First-principles data

| compound | symmetry | case | functional | result |
|---|---|---|---|---|
| CsMg2F5 | Imma, #74 | - | r²SCAN | V/N 16.0 Å³/atom |
| Cr2CuH2 | I4/mmm, #139 | double counting: fixed, kelvin: 600 | PBEsol+DMFT at 600 K with a fixed double counting, paramagnetic | DMFT gap in the paramagnetic phase 0.0 eV; ratio of the DMFT effective mass to the band mass 2.4; Sommerfeld coefficient γ per formula unit from DMFT 39.9 mJ/(mol K²); maximum persistent local moment μ_loc (one Cartesian component, paramagnetic DMFT) 1.2 Bohr magnetons; largest instantaneous local magnetic moment along one axis from DMFT 2.34 Bohr magnetons |
| Ni3Cd2In | P6/mmm | - | r²SCAN | G 44 GPa; elastic modulus 117 GPa |
| TaNbN2 | P4/mmm, #123 | - | MACE-MPA-0 (machine-learned potential) | C11 400.7 GPa; C12 403.4 GPa; C13 206.5 GPa; C33 583.6 GPa; C44 -10.75 GPa |